Compound, Symmetry, Method, Largest sphere-integrated Mn moment magnitude [Bohr magnetons]
Cl8Mg3Mn, No. 166, HSE06, 4.50